AuScS₂ (P2/c, #13) by r²SCAN => mean atoms-in-molecules (AIM) basin volume for Au 26.2 Å3, mean atoms-in-molecules (AIM) basin volume for Sc 10.1 Å3, mean atoms-in-molecules (AIM) basin volume for S 25.2 Å3
VGaAl (I4/mmm, #139) by r²SCAN => optical reflectivity R at 450 nm 50 %, optical reflectivity R at 550 nm 47 %, optical reflectivity R at 633 nm 49 %, optical reflectivity R at 650 nm 48 %